Computed values

Ca2N2At (#15); r2SCAN meta-GGA; conduction-band effective mass: 1.40 m₀